Simulation summary

r²SCAN+rVV10 gives NaGaBr4 (Pnma) a mean Bader charge (Na) of 0.89 e, a mean Bader charge (Ga) of 1.40 e and a mean Bader charge (Br) of -0.57 e.

r2SCAN gives NaScSnO4 (Pmc21) a bulk modulus of 128 GPa.

HSE06 predicts that AlB4N3P2 (R3m) (-1% biaxial strain in the (0001) plane) has a calculated band gap of 1.10 eV.

r2SCAN gives Mg4VO5 (C2/m) (element: O) a mean screening shift of O 1s of 2.17 eV.